compound  space group  theory  result
Ba4Si2Se3S5  P1  r²SCAN  unit cell volume (14 atoms) 399.8 Å³
SrPt₂SnSb  P4/nmm  r²SCAN  cell volume (10 atoms) 230.9 Å³
MgHgCdS₃  P3m1  DFT-LDA  unit cell volume 284.9 Å³; number of atoms in the cell 12
AgAlSeS  I2₁2₁2₁  PBEsol+D3  volume of the conventional unit cell (16 atoms) 352.3 Å³; volume per atom 22.02 Å³
Sr₂Cu₂Zn  C2/m  MACE-MPA-0 (machine-learned potential)  unit cell volume (10 atoms) 255.1 Å³; volume per atom 25.51 Å³
CaLaFe2C2  Imma  HSEsol  unit cell volume (24 atoms) 389.7 Å³
TaW₃Se₈  P6̄m2  rev-vdW-DF2  unit cell volume (12 atoms) 251.5 Å³
LaAu4Al3  P4/mmm  HSE  unit-cell volume 160.5 Å³; number of formula units Z 1
Mo3Ir  Pm-3n  r²SCAN  cell volume V (8 atoms) 122.6 Å³
Li₂Hf(CN₂)₃  R3̄c  r²SCAN  volume of the conventional unit cell (hexagonal axes, Z = 6) 825.1 Å³; volume per atom 11.46 Å³
Tl₂ThSnTe₄  C2/m  r2SCAN+rVV10  unit cell volume (Z = 2) 572.3 Å³
CoAsTe  Pmn2₁  DFT-LDA  unit cell volume (Z = 2) 106.1 Å³
Y₆Co₂Sb  Immm  r²SCAN  unit cell volume (Z = 4) 925.9 Å³
Rb3Ta(O2)4  I-42m  r2SCAN+rVV10  cell volume (Z = 2) 389.3 Å³
SrCd₆Zn₄  P6̄m2  GGA-PBEsol  unit cell volume 223.1 Å³; number of formula units Z 1
VAu3  Pm-3m  HSE  unit cell volume (Z = 1) 69.95 Å³
Sn₃GeRuP₄  P1  GGA-PBEsol  unit cell volume 185.9 Å³; number of atoms in the cell 9
PdGa  Pm3̄m  PBEsol+SOC  unit cell volume (Z = 1) 28.79 Å³
NiSb₃O₆  P1̄  r2SCAN+U+rVV10  cell volume (Z = 8) 1157 Å³
Ag₄InBi  P6̄m2  MACE-MPA-0 (machine-learned potential)  unit cell volume 129.4 Å³; number of formula units Z 1
Ga₄NP₂As  R3m  MACE-MPA-0 (machine-learned potential)  volume of the unit cell (hexagonal axes, Z = 3) 460.6 Å³
Ba₂Pd₃ZnSn₄  P4̄m2  r²SCAN  unit cell volume (10 atoms) 246.5 Å³
LiF₂H  R3̄m  PET-MAD-S 1.6 (machine-learned potential)  volume of the conventional unit cell (hexagonal axes) 99.96 Å³; number of formula units Z 3
BaAuGe₃  I4mm  r²SCAN  unit cell volume 227.4 Å³; number of atoms in the cell 10